{"compound": "LuMo2Si2", "space_group": "I4/mmm", "method": "PET-OMat-S (machine-learned potential)", "unit cell volume [Å³]": 171.9, "number of atoms in the cell": 10}
{"compound": "NaHfSe₂", "space_group": "R3̄m", "method": "DFT-r2SCAN", "unit cell volume (hexagonal axes, 12 atoms) [Å³]": 265.6}
{"compound": "Cs₂TlI₅", "space_group": "I4mm", "method": "r2SCAN+rVV10", "unit cell volume [Å³]": 803.8, "number of formula units Z": 2}
{"compound": "WIr4", "space_group": "R-3m", "method": "DFT-r2SCAN", "unit cell volume (hexagonal axes, 15 atoms) [Å³]": 217.8}
{"compound": "AlB₈", "space_group": "C2/m", "method": "DFT-r2SCAN", "unit cell volume (126 atoms) [Å³]": 999.2}
{"compound": "TiRu", "space_group": "R3̄m", "method": "PET-OMAD-S (machine-learned potential)", "unit cell volume (hexagonal axes) [Å³]": 84.63, "number of formula units Z": 3}
{"compound": "W₄Mo", "space_group": "I4/m", "method": "DFT-r2SCAN", "unit cell volume [Å³]": 158.5, "number of formula units Z": 2}
{"compound": "La2YTaO7", "space_group": "Cmmm", "method": "PET-OMat-S (machine-learned potential)", "unit cell volume [Å³]": 329.4, "number of formula units Z": 2, "volume per atom [Å³]": 14.97}